{"compound": "Ag1 K2 S4 V1", "space_group": "Fddd, orthorhombic", "method": "optB88-vdW", "enthalpy of formation [eV per atom]": -1.1}
{"compound": "Se3 Zr1", "space_group": "P21/m, monoclinic", "method": "vdW-DF-cx", "enthalpy of formation [eV per atom]": -1.1}
{"compound": "C2 S2 Sc1 Y3", "space_group": "P3m1, trigonal", "method": "optB88-vdW", "enthalpy of formation [eV per atom]": -1.5}
{"compound": "Ge2 Hf1 Mo1 Nb2", "space_group": "I4mm, tetragonal", "method": "PET-MAD-S 1.6 (machine-learned potential)", "enthalpy of formation [eV per atom]": -0.4}
{"compound": "Al1 In1 Li2 S1 Se3", "space_group": "P1, triclinic", "method": "r2SCAN", "enthalpy of formation [eV per atom]": -1.2}
{"compound": "Na1 S2 Tl1", "space_group": "R3m, rhombohedral", "method": "r2SCAN", "enthalpy of formation [eV per atom]": -0.7}
{"compound": "As1 In2 Sb1", "space_group": "Pmm2, orthorhombic", "method": "r2SCAN", "enthalpy of formation [eV per atom]": -0.3}
{"compound": "Al1 In3 O8 Zn2", "space_group": "R-3m, rhombohedral", "method": "r2SCAN", "enthalpy of formation [eV per atom]": -2.0}
{"compound": "Pt2Sn3", "space_group": "P21/m", "method": "PBEsol", "enthalpy of formation [eV per atom]": -0.5}
{"compound": "Ba1 Bi1 Fe1 La1 O6", "space_group": "Cm, monoclinic", "method": "r2SCAN+U", "enthalpy of formation [eV per atom]": -2.4}
{"compound": "Cu1 Pd6 Pt5", "space_group": "Cmmm, orthorhombic", "method": "r2SCAN", "enthalpy of formation [eV per atom]": 0.0}
{"compound": "Ni1 O6 Pd2 Se1", "space_group": "C2/c, monoclinic", "method": "r2SCAN+U", "enthalpy of formation [eV per atom]": -0.7}